DFT results

According to r2SCAN, ScRuP [P-62m, #189] has an isochoric heat capacity (50 K) of 11.4 J/(mol K), an isochoric heat capacity (100 K) of 33.6 J/(mol K), an isochoric heat capacity (200 K) of 58.2 J/(mol K), an isochoric heat capacity (298 K) of 66.3 J/(mol K), an isochoric heat capacity (600 K) of 72.6 J/(mol K) and an isochoric heat capacity (1000 K) of 74.1 J/(mol K).
Experimentally, TiB (Pnma) has a Sommerfeld coefficient of 2.96 mJ/(mol K²). According to r²SCAN with the coupling to phonons, TiB [Pnma, #62] has a Sommerfeld coefficient γ in r2SCAN, with any correction for spin-orbit coupling of 2.77 mJ/(mol K²).
According to r²SCAN, harmonic, at constant volume, Y5Se3 [Pnma, #62] has a harmonic heat capacity at 298 K by r2SCAN of 192.8 J/(mol K).
According to r2SCAN, Heusler ScCu2In has an energy above hull of 9 meV/atom, a cohesive energy of 3.91 eV/atom, a states at Fermi level of 0.36 per eV per atom, an unenhanced Sommerfeld coefficient of 3.36 mJ/(mol K²) and a density of 7.40 g/cm³.
According to PBEsol+DMFT, the (101) facet of MoPt [P4/mmm, #123] (4.5 Å slab) has an electronic heat capacity coefficient γ of 6.144 mJ/(mol K²).
At the r²SCAN+U level, BaTbMn2O5 [P4/nmm] shows an energy above hull of 0.0 meV/atom, a states at Fermi level of 0.07 per eV per atom, an unenhanced Sommerfeld coefficient of 1.44 mJ/(mol K²), a density of 6.83 g/cm³ and a net moment without 4f moments of 0.00 μB per formula unit.
At the PET-OMAD-S (machine-learned potential) level, Ru4HfSi3 [Im-3m] shows a mean linear thermal expansion coefficient at 300 K of 8.120 10⁻⁶/K, a mean Grüneisen parameter at 300 K of 2.129, a heat capacity at constant pressure at 300 K of 183.36 J/(mol K) and an entropy at 298.15 K of 212.32 J/(mol K).
At the r2SCAN level, NiGaV3Se8 [R3m, #160] shows a vibrational entropy (50 K) of 44 J/(mol K), a vibrational entropy (100 K) of 147 J/(mol K), a vibrational entropy (200 K) of 318 J/(mol K), a vibrational entropy (298 K) of 437 J/(mol K), a vibrational entropy (600 K) of 655 J/(mol K) and a vibrational entropy (1000 K) of 820 J/(mol K).